DFT results

According to PBE+D3(BJ), Bi3SbTe6 (space group R-3m) has a cell volume V (hexagonal axes, 60 atoms) of 1985 Å³ and a volume per atom of 33.09 Å³.